formula; space group; method; result
Sc2InGaS6; Cm; LDA; "conventional cell volume 407.1 Å³; number of formula units Z 2"
delta-YH2; Fm-3m; vdW-DF3-opt2; "cell volume V 139.0 Å³; number of formula units Z 4; volume per atom 11.58 Å³"
In4AlP5; R3m; PBEsol; "volume of the conventional unit cell (hexagonal axes) 730.3 Å³; number of formula units Z 3"
ordered Ba0.25Sr0.75O; Cmmm; r2SCAN; "volume of the conventional unit cell 291.2 Å³; number of atoms in the cell 16"